DFT results

LaGa$_2$(0001) (P6/mmm)/Al$_2$TiO$_5$(011) (Cmcm) junction / r²SCAN+rVV10 / shortest nearest-neighbour distance across the interface: 2.45 Å / interfacial dipole energy: -0.0462 eV
V$_5$Cr$_4$Ru (P4/mmm, #123) / DFT (r2SCAN) / average interband ε₂ between 800 and 2500 nm: 24
La2Rh2Zn3 (C2/m) / DFT (r2SCAN) / plasma frequency: 3.35 eV / rms Fermi velocity ⟨v_F²⟩^(1/2): 4.24 ×10⁵ m/s / ρ$_{0λ}$ product: 19.7 ×10⁻¹⁶ Ω m² / lowest plasma frequency ω$_p$: 2.79 eV / ħω_p (max): 3.96 eV / ρ$_{0λ}$ along the best axis: 14.8 ×10⁻¹⁶ Ω m²
Y2FeNiC (P4/mmm) / DFT (r2SCAN) / logarithmic derivative of the magnetic moment with respect to volume: 1.43 / incompressibility K: 102 GPa
CuBSe$_2$(103) (I$\bar{4}$2d)/CuAlS$_2$(103) (I$\bar{4}$2d) heterojunction / r²SCAN+rVV10 (remark: not checked against measurements) / hole barrier from CuBSe$_2$ into CuAlS$_2$: 0.66 eV / electron barrier from CuAlS$_2$ into CuBSe$_2$: 0.07 eV
SrP$_7$(10$\bar{2}$) (P2$_1$/c, #14), terminated by Sr over P, from the bulk band edges / DFT (r2SCAN) / valence band maximum below the vacuum level: 4.06 eV
La2ScGaO6 (P21/c) / DFT (r2SCAN) / bulk/shear modulus ratio: 2.05 / longitudinal wave velocity: 6.67 km s⁻¹ / transverse acoustic velocity: 3.63 km s⁻¹ / mean acoustic wave velocity: 4.05 km s⁻¹ / T$_D$: 518 K / amorphous limit of the lattice thermal conductivity: 1.4 W/(m·K)
Al$_2$CrS$_4$ (Fd$\bar{3}$m, #227) / DFT (r2SCAN) / ε$_2$ at 0.5 eV excluding the intraband (Drude) term: 14 / ε$_2$ at 0.75 eV excluding the intraband (Drude) term: 3.6 / ε$_2$ at 1 eV excluding the intraband (Drude) term: 1.9 / ε$_2$ at 1.25 eV excluding the intraband (Drude) term: 1.3 / ε$_2$ at 1.5 eV excluding the intraband (Drude) term: 1.0 / ε$_2$ at 2 eV excluding the intraband (Drude) term: 0.02